Computed values

KNiIn4 (space group P4/nbm, No. 125), (001) facet, no spin | r2SCAN | surface energy γ: 0.34 J m⁻²
AcPdGaSi2 (space group I4mm, No. 107), (110) facet | r2SCAN | surface energy γ: 1.04 J m⁻²
KMgH2F (space group P4/mmm, No. 123), (100) facet | r2SCAN+rVV10 | surface energy γ: 0.56 J m⁻²
Ac2O2Te (space group I4/mmm), (105) surface | r2SCAN+rVV10 | surface energy γ: 0.91 J m⁻²
Mo2Ga3B2 (space group Cmmm, No. 65), (010) facet | r2SCAN+rVV10 | surface energy γ: 0.56 J m⁻²
Mg3Bi (space group Pm-3m), (111) surface, 10.5 Å film | PBEsol | surface energy γ: 0.54 J m⁻²
SrCuSb (space group P63/mmc), (0001) surface | r2SCAN+rVV10 | surface energy γ: 1.08 J m⁻²
LaCo2B2 (space group I4/mmm, No. 139), (100) facet, 7.1 Å film | PET-OMAD-S (machine-learned potential) | surface energy γ: 2.09 J m⁻²
Ga2AlPAs2 (space group Imm2, No. 44), (010) facet, 18.0 Å film | PBEsol+D3(BJ) | surface energy γ: 0.96 J m⁻²
HfZr (space group R-3m), (10-10) surface, 6.4 Å film | PBE | surface energy γ: 1.60 J m⁻²
TaNbSe8 (space group P422), (110) surface, 16.7 Å film | LDA (remark: doubtful: it includes the strain energy of another functional's geometry) | surface energy γ: 0.37 J m⁻²
Ti2Pb2O (space group P-3m1), (0001) surface | r2SCAN | surface energy γ: 0.08 J m⁻²
β-LiAl, (110) facet, 20.2 Å film | PBE | surface energy γ: 0.72 J m⁻²
CdSn3P8 (space group R-3), (02-21) surface | PBEsol | surface energy γ: 0.48 J m⁻²
SrAlSi (space group P-6m2, No. 187), (10-10) facet | r2SCAN+rVV10 | surface energy γ: 1.10 J m⁻²
CoTi (space group Pm-3m, No. 221), (110) facet, 6.2 Å film | LDA (remark: doubtful) | surface energy γ: 2.15 J m⁻²